Simulation summary

PBEsol gives Pd3Hf [Pm-3m] a cell volume V (4 atoms) of 61.64 Å³ and a volume per atom of 15.41 Å³. MACE-MPA-0 (machine-learned potential) gives calcium selenate [I$\bar{4}$] (remark: doubtful: it relaxed to a cell whose proportions differ from the given one's by over 8%) a cell volume V of 290.3 Å³ and a number of formula units Z of 2. optB88-vdW predicts that ZrTaC2 [R-3m] has a cell volume V (hexagonal axes, 12 atoms) of 143.7 Å³ and a volume per atom of 11.97 Å³. r²SCAN gives RhCuTe4 [P2/m] a cell volume V of 154.5 Å³ and a number of formula units Z of 1. HSE06 gives WTa$_{3}$RuIn$_{3}$Bi$_{8}$O$_{28}$ [P1] a cell volume V (44 atoms) of 628.8 Å³ and a volume per atom of 14.29 Å³. r²SCAN gives InY$_{8}$Se$_{4}$ [I4/m] a cell volume V of 715.4 Å³ and a number of formula units Z of 2. r2SCAN+U predicts that Mn$_{3}$Li$_{4}$O$_{7}$ [P$\bar{1}$] has a cell volume V (28 atoms) of 248.1 Å³. rVV10 predicts that HfZr2S2Se2Te2 [Cm] has a cell volume V (18 atoms) of 493.4 Å³ and a volume per atom of 27.41 Å³. PBEsol predicts that rutile SnO2 [P42/mnm] has a cell volume V of 73.06 Å³, a number of atoms in the cell of 6 and a volume per atom of 12.18 Å³. PET-OMat-S (machine-learned potential) predicts that MgPb$_{2}$GeSe$_{4}$ [Pmm2] has a cell volume V (Z = 1) of 209.1 Å³. r²SCAN gives Ga$_{3}$RuY$_{3}$Si$_{2}$ [P$\bar{6}$2m] a cell volume V of 173.3 Å³ and a number of atoms in the cell of 9. r²SCAN predicts that MnCuAl2 [P4/mmm] has a cell volume V (Z = 1) of 53.12 Å³. optB88-vdW gives β-LiSn [I41/amd] a cell volume V (Z = 12) of 525.1 Å³. r²SCAN gives AlPt$_{6}$Cr [P4/mmm] a cell volume V of 118.5 Å³, a number of formula units Z of 1 and a volume per atom of 14.81 Å³. r2SCAN+rVV10 gives RhNi$_{2}$Ba$_{2}$ [R$\bar{3}$m] a cell volume V (hexagonal axes) of 423.2 Å³, a number of formula units Z of 3 and a volume per atom of 28.21 Å³. PBEsol predicts that B$_{4}$P$_{3}$Sb [P3m1] has a cell volume V (Z = 1) of 104.2 Å³. r²SCAN predicts that Co8Ni23In [P4/mmm] has a cell volume V (32 atoms) of 350.4 Å³. r²SCAN gives Co$_{6}$VTa [Pmm2] (remark: doubtful) a cell volume V of 93.35 Å³ and a number of formula units Z of 1. PBE+U predicts that CrMn$_{3}$GeO$_{7}$ [P6$_{3}$] has a cell volume V (Z = 2) of 286.8 Å³ and a volume per atom of 11.95 Å³. SG4 gives CuZnLa$_{2}$ [Amm2] a cell volume V (8 atoms) of 195.5 Å³. PBEsol gives HfSc$_{2}$N$_{3}$ [Immm] a cell volume V of 134.2 Å³, a number of atoms in the cell of 12 and a volume per atom of 11.18 Å³. PET-OMAD-S (machine-learned potential) gives ordered Sn$_{0.25}$Si$_{0.75}$ [P3m1] a cell volume V (16 atoms) of 369.8 Å³. HSE06 gives CsCl-type PdLi [Pm$\bar{3}$m] a cell volume V of 26.34 Å³, a number of formula units Z of 1 and a volume per atom of 13.17 Å³. r²SCAN gives W$_{2}$V$_{5}$Hf [I4/mmm] a cell volume V of 237.4 Å³ and a number of atoms in the cell of 16.